Calculated properties

Q: What does DFT (r2SCAN) give for Ti4TaRh3 (P4/mmm)?
A: The L* value is 75, the CIE a* is 2, the yellowness (b*) is 1 and the metric chroma C*ab is 2.

Q: What does DFT (r2SCAN) give for CuAu2Sn4 (C2/m)?
A: The 5p orbital population per Sn atom (occupied states) is 2.6 and the normalized first moment of the occupied Sn 5p projected density of states about EF is -3.54 eV.